DFT results

orthorhombic Sc2Mo3O12
functional: derived from HSE06, and from the study of self-trapping (r2SCAN, with the carrier's self-interaction removed), with any spin-orbit correction
computed self-trapped electron level above the VBM (any SOC correction included in the gap): 3.55 eV